Calculations on the H<sub>i</sub> defect in TiFeIrAl (#216) with r²SCAN with HSE06 band edges yield an ε(1+/0) − E<sub>v</sub> of 1.62 eV and an E<sub>c</sub> − ε(1+/0) of 0.00 eV.
With r²SCAN, we obtain for Ti<sub>4</sub>CrN<sub>4</sub> (#87) ((001) biaxial strain, ε = +3.6%) an ε<sub>⊥</sub> (normal to the (001) plane) of -1.810 %.
Calculations on CaGdCuTeSe<sub>2</sub> (#63) with r²SCAN+rVV10 yield a magnetic moment of 0.0 μB/atom.
Calculations on RbGaSbH (#156) with SevenNet-l3i5+D3(BJ) (machine-learned potential) yield a bulk modulus K of 27 GPa.